Calculated properties

[r²SCAN with HSE06's shift] non-crystalline germanium-antimony-tellurium-sulfur (33 at.% Ge, 17 at.% Sb, 22 at.% Te and 28 at.% S) (remark: a learned potential made the glass): n (λ = 1550 nm) = 3.993